First-principles data

According to r²SCAN+rVV10, Ga₇Hf₈N₈S₂Cl₄ (P-3) (wavelength: 633, thickness: 10) has a contrast of the reflectance between polarisations at 633 nm of 61 points.